According to r2SCAN meta-GGA, TmAgSn [P6$_{3}$mc] has a unit cell volume of 138.1 Å³ and a number of atoms in the cell of 6.
According to r²SCAN+rVV10, Na$_{2}$Tl$_{3}$I$_{3}$Br$_{2}$ [I4/mmm] has a cell volume V of 786.2 Å³ and a number of atoms in the cell of 20.